Computed values

nickel monosilicide [Pmmn] by r2SCAN -> unit cell volume 45.28 Å³, number of formula units Z 2